Computed values

Calculations on Pt5Ge2 (space group C2/c) with DFT-r2SCAN yield a bulk modulus of 193 GPa.

Calculations on Ni4Pd2Pt (space group Cmmm) with DFT-r2SCAN yield a computed band gap of 0.00 eV.

Calculations on RbLaHgCl6 (space group P-31c) with r2SCAN+rVV10 yield a formation energy of -1.99 eV/atom.

Calculations on InBAl2Sb4 (space group I-4) with DFT-PBEsol yield a formation energy of 0.10 eV/atom.

With r2SCAN with HSE06 band edges, we obtain for Y on Sn's site in rutile SnO2 (space group P42/mnm) (in the growth that favours it most) (remark: further charges may be stable) a formation energy with Fermi level in mid gap of 2.23 eV.

With DFT-r2SCAN, we obtain for rubidium hydrogen selenate (space group P1) an elastic constant (C24) of -0.1 GPa, an elastic constant (C25) of 2.6 GPa, an elastic constant (C26) of 0.1 GPa, an elastic constant (C34) of 0.3 GPa, an elastic constant (C35) of -2.9 GPa and an elastic constant (C36) of -0.1 GPa.

Calculations on the (101) face of Sc3Au2Cu (space group P4/mmm) (slab thickness = 9.4 Å) with DFT-r2SCAN yield a surface energy of 1.61 J/m2.

Calculations on Tb2Ni3Si5 (space group Ibam) with DFT-r2SCAN yield a mean Bader charge (Tb) of 1.56 e, a mean Bader charge (Ni) of -0.80 e and a mean Bader charge (Si) of -0.14 e.

With r2SCAN+rVV10, we obtain for C14H18I2N2 (space group P2_1/c) an energy above hull of 167 meV/atom, a cohesive energy of 4.60 eV/atom, a density of 1.98 g/cm³ and a formation energy with spin-orbit coupling of -0.088 eV/atom.

With r2SCAN+rVV10, we obtain for Cu(111) on CaTiO3(001) (orthorhombic perovskite structure) a spacing of 1.98 Å.

Calculations on CeThN3H (space group P3m1) with DFT-HSE06 yield a computed least direct gap of 2.42 eV, a computed band gap with spin-orbit coupling of 2.18 eV and a computed least direct gap with spin-orbit coupling of 2.31 eV.

Calculations on Ca8CuIn2 (space group C2/m) with DFT-r2SCAN yield an elastic constant (C11) of 38.7 GPa, an elastic constant (C12) of 18.1 GPa, an elastic constant (C13) of 16.4 GPa, an elastic constant (C22) of 53.4 GPa, an elastic constant (C23) of 19.3 GPa and an elastic constant (C33) of 41.4 GPa.

With r2SCAN+U, we obtain for KPb2PuBr8 (space group P2/m) a sizes of spin moments (with spin-orbit coupling, Pu) of 4.64 μB and a net spin moment (with spin-orbit coupling) of 4.85 μB per formula unit.

Calculations on Li3Cr2TiS6 (space group C2/m) with r2SCAN shifted to the HSE06 gap yield a refractive index at long wavelengths of 2.72, an electronic permittivity of 7.41, a refractive index at 589 nm of 3.21, a birefringence at long wavelengths of 0.524, a birefringence at 589 nm of 0.904 and an onset of direct absorption at 1 per μm of 1.92 eV.

Calculations on Y5SiSe5 (space group C2/m) with r2SCAN+rVV10 (remark: metallic, and in good metals electrons carry most of the heat) yield a bulk over shear modulus of 1.52, a longitudinal sound speed of 5.00 km/s, a transverse sound speed of 2.96 km/s, a mean sound speed of 3.28 km/s, a Debye temperature of 329 K and a minimum lattice thermal conductivity of 0.69 W/(m K).

Calculations on La2RuN3 (space group Immm) with DFT-r2SCAN yield a Neel temperature of 285 K, a mean field temperature of 710 K, a Curie Weiss temperature of -383 K, a magnon bandwidth of 226 meV and a fastest magnon speed of 120 km/s.